Simulation summary

With r2SCAN+rVV10, we obtain for P63mc CdSe(11-20) on I41/a AgTcO4(112) a work of separation of 0.64 J/m², a shortest distance across of 2.44 Å and an interface dipole of -0.42 eV. With r2SCAN+rVV10, we obtain for AlBLaON glass (25.7 at.% Al, 11.1 at.% B, 7.5 at.% La, 34.6 at.% O and 21.2 at.% N) (remark: a learned potential made the glass) a density of 3.736 g/cm³, a Young's modulus of 120.391 GPa, a mean coordination of the cations of 4.342, a mean bond length of 1.957 Å and a formation energy of -2.425 eV/atom. With r2SCAN+rVV10, we obtain for monoclinic LiNO2·H2O in P2_1/c, #14 an elastic constant (C46) of 0.6 GPa. Calculations on monoclinic CaFeSi2 in P2_1/m, #11 with r²SCAN yield an elastic constant (C11) of 218 GPa, an elastic constant (C12) of 40.2 GPa, an elastic constant (C13) of 24.6 GPa, an elastic constant (C22) of 179 GPa, an elastic constant (C23) of 53.7 GPa and an elastic constant (C33) of 155 GPa. With r²SCAN, we obtain for tetragonal SmMnSbO in P4/nmm, #129 a rms displacement at 298 K (Sm, c) of 0.092 Å, a rms displacement at 298 K (Sm, perpendicular to c) of 0.076 Å, a rms displacement at 298 K (Mn, c) of 0.110 Å, a rms displacement at 298 K (Mn, perpendicular to c) of 0.096 Å, a rms displacement at 298 K (Sb, c) of 0.088 Å and a rms displacement at 298 K (Sb, perpendicular to c) of 0.099 Å. With r²SCAN, we obtain for glassy Fe-B-Co (14 at.% B and 5 at.% Co, balance Fe) (remark: a learned potential made the glass) a density of 7.47 g/cm³. With r2SCAN shifted to the HSE06 gap, we obtain for orthorhombic RbNbWO6 in Imma, #74 a refractive index at long wavelengths of 2.16, an electronic permittivity of 4.65, a refractive index at 589 nm of 2.25, a birefringence at long wavelengths of 0.049, a birefringence at 589 nm of 0.054 and a Abbe number of 17. Calculations on Y2Cu16Al in R3m with RPBE (remark: −0.49 eV and −0.40 eV on other faces) yield an adsorption energy of H by RPBE of -0.662 eV. Calculations on monoclinic CaGa4O7 in C2/c, #15 (+1.5% uniaxial strain along [010], other dimensions held) with r²SCAN yield a mean distance to the nearest neighbour of 1.880 Å, a shortest distance from Ga to its first shell of neighbours of 1.817 Å and a longest distance from Ga to its first shell of neighbours of 1.892 Å. Calculations on interstitial N in Mg2NF in I41/amd with r2SCAN with HSE06 band edges yield a unpaired electrons (charge +2) of 1, a unpaired electrons (charge +1) of 2, a unpaired electrons (charge 0) of 1 and a unpaired electrons (charge -1) of 0.00. Calculations on hole-type charge carriers in trigonal BaMg2P2 in P-3m1, #164 with HSE06 + spin-orbit coupling yield a Seebeck coefficient at 300 K (doping 1e+18 per cm³) of 542 μV/K, a Seebeck coefficient at 300 K (doping 1e+19 per cm³) of 348 μV/K, a Seebeck coefficient at 300 K (doping 1e+20 per cm³) of 176 μV/K and a Seebeck coefficient at 300 K (doping 1e+21 per cm³) of 61 μV/K. With r²SCAN, we obtain for monoclinic BiAlO3 in P2_1/c, #14 an electron mass (at 13° from a) of 0.73 m_e, an electron mass (at 13° from the normal to the ab plane) of 1.0 m_e and an electron mass (along b) of 1.1 m_e.